{"formula": "Cs2SrO2", "sg": "Ibam", "xc": "G0W0@r2SCAN (with r2SCAN's spin-orbit coupling added)", "computed lowest direct energy gap at the G0W0 level including spin–orbit interaction [eV]": 3.76, "computed offset of the smallest direct gap above the band gap in G0W0 with SOC [eV]": 0.01}
{"formula": "pyrite-type MgSe2", "xc": "G0W0@r2SCAN (with r2SCAN's spin-orbit coupling added)", "computed lowest direct energy gap at the G0W0 level including spin–orbit interaction [eV]": 3.39, "computed offset of the smallest direct gap above the band gap in G0W0 with SOC [eV]": 0.16}